Task: estimate the r²SCAN+rVV10 with HSE06 band edges result for a Ta$_{2}$C(10-10) [P-3m1]/B$_{4}$C(010) [Cm] Schottky contact (remark: this method failed a lab check: a barrier's change between two metals on one substrate).
Answer: electron barrier 2.13 eV and hole barrier 1.65 eV

Task: estimate the r²SCAN with hybrid band edges result for amorphous Ta0.6P0.4O2.5 on Si (remark: a learned potential made the glass; this method failed its lab check).
Answer: electron barrier 1.195 eV and hole barrier 3.993 eV

Task: estimate the r²SCAN+rVV10 with HSE06 band edges result for an Y$_{3}$Ge$_{4}$(001) [Cmcm]/Nb$_{2}$O$_{5}$(100) [C2/c] Schottky contact (remark: this method failed a lab check: a barrier's change between two metals on one substrate).
Answer: electron barrier 0.24 eV and hole barrier 3.86 eV

Task: estimate the r²SCAN with HSE06 band edges result for a film of Sn on ZnO(0001) (remark: this method failed its lab check).
Answer: electron barrier 0.26 eV and hole barrier 2.23 eV

Task: estimate the r²SCAN+rVV10 with HSE06 band edges result for Pm-3m HoRh(100) on P63mc GaN(11-20) (remark: this method failed a lab check: a barrier's change between two metals on one substrate; 4f levels left out).
Answer: electron barrier 1.21 eV and hole barrier 1.99 eV

Task: estimate the r²SCAN+rVV10 with HSE06 band edges result for a Ti(10-10) [P6$_{3}$/mmc]/BaZrN$_{2}$(001) [P4/nmm] Schottky contact (remark: this method failed a lab check: a barrier's change between two metals on one substrate).
Answer: electron barrier -0.0159 eV and hole barrier 2.00 eV

Q: What does r²SCAN+rVV10 with HSE06 band edges give for Mo(110) on La-terminated X1 oxyorthosilicate-structured La$_{2}$SiO$_{5}$(010)?
A: The electron barrier is 2.02 eV.

Task: estimate the r²SCAN+rVV10 with HSE06 band edges result for P63/mmc Zr(0001) on P63/mmc WS2(0001), fit 2 (remark: this method failed a lab check: a barrier's change between two metals on one substrate).
Answer: electron barrier 0.599 eV and hole barrier 0.905 eV

Q: What does r²SCAN with HSE06 band edges give for a film of Ir on Ga$_{2}$AsSb(001) (remark: this method failed a lab check: a barrier's change between two contacts on one III–V crystal; this method failed a lab check: a barrier's change between two nitrides or other such compounds on Si or Ge)?
A: The electron barrier is -0.21 eV and the hole barrier is 0.63 eV.

Task: estimate the r²SCAN+rVV10 with HSE06 band edges result for a CoSi$_{2}$(110) [Fm-3m]/GeSe(001) [Pnma] Schottky contact (remark: this method failed a lab check: a barrier's change between two metals on one substrate).
Answer: electron barrier 0.76 eV and hole barrier 0.57 eV

Task: estimate the r²SCAN with HSE06 band edges result for a film of YSi on Si(001), with Mo segregated at the interface (remark: this method failed its lab check).
Answer: electron barrier 0.35 eV and hole barrier 0.77 eV

Task: estimate the r²SCAN+rVV10 with HSE06 band edges result for a LaZn(110) [Pm-3m]/LuNiSb(110) [F-43m] Schottky contact (remark: this method failed a lab check: a barrier's change between two metals on one substrate).
Answer: electron barrier 0.309 eV and hole barrier 0.0349 eV